Computed values

crystal, space group, functional, result, lab value
ScVO2(SeO3)2, "P21/c, No. 14", r²SCAN, elastic constant (C44) 26.0 GPa; elastic constant (C55) 33.3 GPa; elastic constant (C66) 38.7 GPa; elastic constant (C15) 7.6 GPa; elastic constant (C25) -6.4 GPa; elastic constant (C35) -3.9 GPa, -
Ca6Ag3Si5, "Cm, No. 8", r²SCAN, elastic constant (C11) 92.5 GPa; elastic constant (C12) 37.5 GPa; elastic constant (C13) 36.2 GPa; elastic constant (C22) 110 GPa; elastic constant (C23) 30.2 GPa; elastic constant (C33) 112 GPa, -
Ni9GaB8, Cmcm, r²SCAN, elastic constant (C44) 107 GPa; elastic constant (C55) 103 GPa; elastic constant (C66) 85.7 GPa, -
LiSrAs, Pnma, r²SCAN, elastic constant (C11) 81.0 GPa; elastic constant (C12) 19.2 GPa; elastic constant (C13) 27.7 GPa; elastic constant (C22) 96.9 GPa; elastic constant (C23) 34.4 GPa; elastic constant (C33) 47.6 GPa, -
BiIn3Se6, P21/m, r2SCAN+rVV10, elastic constant (C46) -1.3 GPa, -
C12H14O2, "P-1, No. 2", r2SCAN+rVV10, elastic constant (C44) 10.9 GPa; elastic constant (C55) 13.8 GPa; elastic constant (C66) 9.6 GPa; elastic constant (C14) -0.2 GPa; elastic constant (C15) 5.2 GPa; elastic constant (C16) -1.8 GPa, -
Sr12As5N2, "C2/m, No. 12", r2SCAN+rVV10, elastic constant (C11) 62.9 GPa; elastic constant (C12) 22.5 GPa; elastic constant (C13) 25.0 GPa; elastic constant (C22) 67.3 GPa; elastic constant (C23) 19.8 GPa; elastic constant (C33) 64.8 GPa, -
Sr5AuZn4, "P4/mmm, No. 123", r²SCAN, elastic constant (C11) 53.3 GPa; elastic constant (C12) 19.8 GPa; elastic constant (C13) 20.1 GPa; elastic constant (C33) 51.7 GPa; elastic constant (C44) 19.3 GPa; elastic constant (C66) 21.3 GPa, -
Ca3Rh4Sn2, "C2/m, No. 12", r²SCAN, elastic constant (C11) 80.9 GPa; elastic constant (C12) 51.8 GPa; elastic constant (C13) 54.5 GPa; elastic constant (C22) 160 GPa; elastic constant (C23) 76.5 GPa; elastic constant (C33) 132 GPa, -
Zr2Te3, "C2/m, No. 12", r2SCAN+rVV10, elastic constant (C44) 39.8 GPa; elastic constant (C55) 47.4 GPa; elastic constant (C66) 37.5 GPa; elastic constant (C15) -20.0 GPa; elastic constant (C25) 17.0 GPa; elastic constant (C35) -4.3 GPa, -
Sc4CoAl3, "P4/mmm, No. 123", r²SCAN, elastic constant (C11) 130 GPa; elastic constant (C12) 59.3 GPa; elastic constant (C13) 74.8 GPa; elastic constant (C33) 94.5 GPa; elastic constant (C44) 88.2 GPa; elastic constant (C66) 91.6 GPa, -
Ba2Rh2GeSi, "P4mm, No. 99", r2SCAN+rVV10, elastic constant (C11) 107 GPa; elastic constant (C12) 36.3 GPa; elastic constant (C13) 14.7 GPa; elastic constant (C33) 29.8 GPa; elastic constant (C44) 9.2 GPa; elastic constant (C66) 59.4 GPa, -
La2IrPdP2O2, "P-4m2, No. 115", r²SCAN, elastic constant (C11) 194 GPa; elastic constant (C12) 58.5 GPa; elastic constant (C13) 72.8 GPa; elastic constant (C33) 126 GPa; elastic constant (C44) 36.7 GPa; elastic constant (C66) 24.9 GPa, -
Y3AgZn8, R3m, r²SCAN, elastic constant (C11) 127 GPa; elastic constant (C12) 56.5 GPa; elastic constant (C13) 53.6 GPa; elastic constant (C33) 130 GPa; elastic constant (C44) 29.6 GPa; elastic constant (C14) -10.2 GPa, -
wurtzite cadmium sulfide, "P63mc, No. 186", r2SCAN+rVV10, elastic constant (C11) 85.3 GPa; elastic constant (C12) 55.2 GPa; elastic constant (C13) 47.9 GPa; elastic constant (C33) 93.8 GPa; elastic constant (C44) 13.9 GPa, "C11 84.2 GPa (hexagonal (6mm), single crystal), C12 54 GPa (greenockite, single crystal, 298 K), C13 46.2 GPa (hexagonal, single crystal, constant electric field), C33 93.6 GPa (hexagonal, single crystal, constant electric field), C44 14.9 GPa (hexagonal, single crystal, 298 K)"
tetragonal Nd2MoO6, "I41/acd, No. 142", r²SCAN, elastic constant (C11) 186 GPa; elastic constant (C12) 61.0 GPa; elastic constant (C13) 80.2 GPa; elastic constant (C33) 215 GPa; elastic constant (C44) 48.1 GPa; elastic constant (C66) 42.1 GPa, -
Zr8N7, C2/m, r²SCAN, elastic constant (C11) 404 GPa; elastic constant (C12) 142 GPa; elastic constant (C13) 163 GPa; elastic constant (C22) 408 GPa; elastic constant (C23) 159 GPa; elastic constant (C33) 394 GPa, -
ZrTi2Pd4Sb4, "I-42m, No. 121", r²SCAN, elastic constant (C11) 157 GPa; elastic constant (C12) 96.2 GPa; elastic constant (C13) 93.6 GPa; elastic constant (C33) 150 GPa; elastic constant (C44) 49.8 GPa; elastic constant (C66) 55.7 GPa, -
CaCo2B2, I4/mmm, r²SCAN, elastic constant (C11) 310 GPa; elastic constant (C12) 73.6 GPa; elastic constant (C13) 39.1 GPa; elastic constant (C33) 151 GPa; elastic constant (C44) 55.5 GPa; elastic constant (C66) 143 GPa, -
Ruddlesden-Popper Sr2FeO4, -, r2SCAN+U, elastic constant (C11) 216 GPa; elastic constant (C12) 70.4 GPa; elastic constant (C13) 85.2 GPa; elastic constant (C33) 226 GPa; elastic constant (C44) 66.6 GPa; elastic constant (C66) 83.6 GPa, -
NiPdF5, "P-1, No. 2", r2SCAN+U, elastic constant (C45) 13.3 GPa; elastic constant (C46) 0.7 GPa; elastic constant (C56) 8.3 GPa, -
C8H15AlN4O8P2, "P-1, No. 2", r2SCAN+rVV10, elastic constant (C24) 4.1 GPa; elastic constant (C25) 7.9 GPa; elastic constant (C26) -11.1 GPa; elastic constant (C34) 1.3 GPa; elastic constant (C35) 5.2 GPa; elastic constant (C36) 1.0 GPa, -
Mg5Hg3, P63/mcm, r²SCAN, elastic constant (C11) 91.2 GPa; elastic constant (C12) 34.5 GPa; elastic constant (C13) 24.2 GPa; elastic constant (C33) 78.8 GPa; elastic constant (C44) 23.2 GPa, -
HfTi2V, "P4/mmm, No. 123", r²SCAN, elastic constant (C11) 178 GPa; elastic constant (C12) 81.7 GPa; elastic constant (C13) 84.8 GPa; elastic constant (C33) 156 GPa; elastic constant (C44) 67.6 GPa; elastic constant (C66) 48.1 GPa, -